Computed values

crystal; space group; method; mass per unit volume [g cm⁻³]; energy above the convex hull of competing phases [meV atom⁻¹]; cohesion energy [eV per atom]
monoclinic AgGaS3Zn; Cm; r2SCAN+rVV10; 4.56; 22; 3.57